PET-OMat-S (machine-learned potential) run on Dy₃Ag₃Si₂Ge (#189) finished: unit cell volume (Z = 1) = 183.5 Å³
DFT (r2SCAN) run on WPd₄ (#87) finished: unit cell volume (10 atoms) = 148.7 Å³
optB88-vdW run on TaSiBi (#129) finished: unit cell volume = 123.2 Å³, number of formula units Z = 2
optB88-vdW run on rocksalt uranium monoxide finished: unit cell volume (8 atoms) = 115.8 Å³
SevenNet-0 (machine-learned potential) run on TiVMn₄ (#164) finished: unit cell volume (12 atoms) = 145.6 Å³, volume per atom = 12.13 Å³
PBEsol+D3(BJ) run on KAgZnSeS (#2) finished: unit cell volume (10 atoms) = 230.2 Å³
PET-MAD-S 1.6 (machine-learned potential) run on SnCSi₆ (#160) finished: unit cell volume (hexagonal axes) = 449.2 Å³, number of formula units Z = 3, volume per atom = 18.72 Å³
DFT (r2SCAN) run on Ti₃S (#167) finished: unit cell volume (hexagonal axes) = 408.9 Å³, number of formula units Z = 6, volume per atom = 17.04 Å³
DFT (r2SCAN) run on HfZr₂CTe (#62) finished: unit cell volume (20 atoms) = 392.4 Å³, volume per atom = 19.62 Å³
PET-OMat-S (machine-learned potential) run on MnIr3Al2 (P-3m1) finished: unit cell volume = 83.19 Å³, number of formula units Z = 1
r2SCAN+SOC run on AgIn5 (P4/mmm) finished: unit cell volume = 145.7 Å³, number of formula units Z = 1
DFT (LDA) run on BaCu₂Se₂ (#164) finished: unit cell volume (Z = 1) = 105.8 Å³, volume per atom = 21.15 Å³